Calculated properties

formula & symmetry & functional & RPA atomic volume [Å³/atom] \\
\hline
LaAg2Al3 & P6/mmm, hexagonal & the RPA on the volume (on r²SCAN's orbitals) & 19.74 \\